DFT results

crystal & space group & functional & result \\
\hline
Nb$_{6}$NiBi$_{2}$ intermetallic & P$\bar{6}$2m & HISS & unit-cell volume (Z = 1) 167.7 Å³ \\
CaTeBrF & P2221 & r²SCAN+rVV10 & unit-cell volume 446.4 Å³; number of atoms in the cell 16 \\